| Formula | Symmetry | System | Theory | Result |
|---|---|---|---|---|
| Pb(BF₄)₂ | C2/m | - | r2SCAN shifted to the HSE06 gap | refractive index at long wavelengths 1.51; electronic permittivity 2.29; refractive index at 589 nm 1.52; birefringence at long wavelengths 0.011; birefringence at 589 nm 0.011; Abbe number 75 |
| Ta₂SnO₆ | C2/m | (010) face, film thickness 7.7 Å | HSE06 | surface ionization energy 6.23 eV |
| LaRuPt | Fd3̄m | chemically disordered alloy | r2SCAN | mean nearest neighbour distances (Ru–Ru) 2.69 Å; mean nearest neighbour distances (Ru–Pt) 2.75 Å; mean nearest neighbour distances (Pt–Pt) 2.77 Å |
| AgSbS | C2/m | under an applied pressure of 6 GPa | SCAN+rVV10 | volume 21.0 Å³/atom |